Within r2SCAN+rVV10, PbAl2ZrO6 in P-3m1 is found to have a cell volume V of 121.2 Å³, a number of formula units Z of 1 and a volume per atom of 12.12 Å³.
Within revTPSS, La4Se3S in Pm-3m is found to have a cell volume V of 218.3 Å³ and a number of formula units Z of 1.
Be2 S2 Se3 Te1 Zn4 in C2 was studied in r2SCAN, where its cell volume V (24 atoms) equals 494.9 Å³.
Within HSE12, Ti₂AgAl₃ intermetallic in Cmmm is found to have a cell volume V (12 atoms) of 192.2 Å³.
CeNiSi in P63/mmc was studied in PET-OMat-S (machine-learned potential), where its cell volume V (6 atoms) equals 112.3 Å³.
NbMo intermetallic in Pm3̄m was studied in optB88-vdW, where its cell volume V equals 33.96 Å³, its number of atoms in the cell equals 2 and its volume per atom equals 16.98 Å³.
Within r2SCAN, the erbium molybdenum sulfide ErMo₆S₈ in R3̄ is found to have a cell volume V (hexagonal axes) of 812.2 Å³, a number of atoms in the cell of 45 and a volume per atom of 18.05 Å³.
As1 Ga1 In1 P1 in Cm was studied in PBEsol, where its cell volume V equals 576.2 Å³ and its number of formula units Z equals 6.
Within PBEsol, Ge3 S1 Te2 in Cm is found to have a cell volume V of 284.8 Å³, a number of atoms in the cell of 12 and a volume per atom of 23.73 Å³.
Within r2SCAN+rVV10, F4 H1 P1 in Cmcm is found to have a cell volume V (Z = 4) of 283.2 Å³.
Within r2SCAN+rVV10, the potassium fluoride KF₂ in I4/mmm is found to have a cell volume V of 201.4 Å³ and a number of formula units Z of 4.
the indium aluminum nitride In₂AlN₃ in P3m1 was studied in PBEsol, where its cell volume V (6 atoms) equals 82.61 Å³.
Within rev-vdW-DF2, the yttrium gallium nitride Y₂GaN₃ in Immm is found to have a cell volume V (12 atoms) of 157.3 Å³.
the zirconium iron phosphide Zr₃Fe₅P₄ in Pm was studied in r2SCAN, where its cell volume V equals 164.6 Å³, its number of formula units Z equals 1 and its volume per atom equals 13.72 Å³.
the vanadium sulfide V₃S₄ in P6₃/m was studied in r2SCAN, where its cell volume V equals 257.6 Å³, its number of atoms in the cell equals 14 and its volume per atom equals 18.40 Å³.
Within r2SCAN+rVV10, the barium bismuth mercury oxide Ba₂BiHgO₆ in Fm3̄m is found to have a cell volume V of 621.6 Å³ and a number of atoms in the cell of 40.
Within MACE-MPA-0 (machine-learned potential), the hafnium niobium nitride HfNbN₂ in P4/mmm is found to have a cell volume V (Z = 1) of 45.40 Å³.
the strontium gallium aluminum selenide SrGaAlSe₄ in P4/nbm was studied in PBEsol, where its cell volume V (Z = 2) equals 363.2 Å³ and its volume per atom equals 25.94 Å³.
LaAu2Cu2 in I4/mmm was studied in HSE06, where its cell volume V equals 201.9 Å³ and its number of atoms in the cell equals 10.
Within PBE, the indium aluminum arsenide InAl₃As₄ in P4̄3m is found to have a cell volume V of 199.1 Å³ and a number of atoms in the cell of 8.
the titanium zinc aluminum arsenide TiZnAl₁₇As₁₉ in P1 was studied in r2SCAN+rVV10, where its cell volume V (38 atoms) equals 865.6 Å³ and its volume per atom equals 22.78 Å³.
Within PET-OMAD-S (machine-learned potential), As4 Sc5 Se1 in I4/m is found to have a cell volume V of 396.0 Å³, a number of formula units Z of 2 and a volume per atom of 19.80 Å³.
Within HSE06, the calcium beryllium tungsten oxide Ca₂BeWO₆ in I4/m is found to have a cell volume V of 207.6 Å³ and a number of formula units Z of 2.
Within PBE, LaNi₄Ga intermetallic in P6̄m2 is found to have a cell volume V of 91.75 Å³ and a number of atoms in the cell of 6.